Compound & Functional & Remark & Result \\
\hline
AgAlO$_2$ (10$\bar{1}$0) with a Ti$_3$AlC (100) overlayer & r²SCAN+rVV10 & this method failed a lab check: work of separation & interface separation energy 2.57 J/m² \\
Sn (100) on top of TaN-terminated Ta$_2$N (11$\bar{2}$1) & r²SCAN+rVV10 & - & work of interfacial separation per unit area 2.36 J/m²; Young contact angle θ$_Y$ 0 degrees; film–substrate separation 2.32 Å \\
In(101) on Ca-ended CaZrO3(010) (orthorhombic perovskite structure) & r²SCAN+rVV10 & this method failed a lab check: a work of adhesion's change between two substrates & work of interfacial separation per unit area 0.740 J/m²; effective work of adhesion min(W$_{sep}$, 2γ_metal) 0.738 J/m²; Young contact angle θ$_Y$ 64.7 degrees \\
InN (11$\bar{2}$0) with a rhombohedral BaTiO$_3$ (11$\bar{2}$0) overlayer & r²SCAN+rVV10 & - & interface separation energy 1.27 J/m²; closest atomic contact across the interface 2.10 Å; interface dipole -0.897 eV \\
Nb (110) with a TaC (100) overlayer & r²SCAN+rVV10 & - & interface separation energy 4.04 J/m²; closest atomic contact across the interface 2.16 Å; V$_{CPD}$ -0.933 eV \\
PbPo (100) with a Si$_2$CN$_4$ (100) overlayer & r²SCAN+rVV10 & - & interface separation energy 0.530 J/m²; closest atomic contact across the interface 2.32 Å; interface dipole 0.976 eV \\
Pnma SrNbO3(010) on Fm-3m VN(100) & r²SCAN+rVV10 & - & interface separation energy 2.76 J/m²; closest atomic contact across the interface 2.10 Å; V$_{CPD}$ -1.64 eV \\
Fm-3m CaF2(111) on Pmn21 Ag3PSe4(010) & r²SCAN+rVV10 & - & interface separation energy 0.333 J/m²; closest atomic contact across the interface 2.56 Å; interface dipole -0.329 eV \\
Fm-3m TiN(100) on Cmc21 Cs2S3(110) & r²SCAN+rVV10 & this method failed a lab check: work of separation & interface separation energy 0.406 J/m² \\
AgInTe$_2$ (110) with a SrCO$_3$ (001) overlayer & r²SCAN+rVV10 & - & interface separation energy 0.234 J/m²; closest atomic contact across the interface 2.17 Å; interface dipole -1.23 eV \\
Cu$_2$ZnSnSe$_4$ (100) with a ScPd$_3$ (100) overlayer & r²SCAN+rVV10 & this method failed a lab check: work of separation & interface separation energy 2.07 J/m² \\
La$_2$SiO$_5$ (010) with a BAs (110) overlayer & r²SCAN+rVV10 & - & interface separation energy 0.58 J/m²; closest atomic contact across the interface 1.41 Å; interface dipole 0.83 eV \\
Ni$_2$Si (001) with a Sn (110) overlayer, fit 2 & r²SCAN+rVV10 & - & interface separation energy 2.44 J/m²; closest atomic contact across the interface 2.51 Å; V$_{CPD}$ -0.208 eV \\
Pd(001) on BeO(10−10) (wurtzite structure) & r²SCAN+rVV10 & this method failed a lab check: a work of adhesion's change between two substrates & work of interfacial separation per unit area 0.950 J/m²; effective work of adhesion min(W$_{sep}$, 2γ_metal) 0.955 J/m²; Young contact angle θ$_Y$ 123 degrees \\
P-3m1 SnS2(0001) on C2221 Y3TaO7(110) & r²SCAN+rVV10 & - & interface separation energy 0.499 J/m²; closest atomic contact across the interface 2.91 Å; interface dipole -0.0417 eV \\
P63/mcm Ti5Si3(10-10) on Ia-3 Dy2O3(110) & r²SCAN+rVV10 & this method failed a lab check: work of separation & interface separation energy 2.15 J/m² \\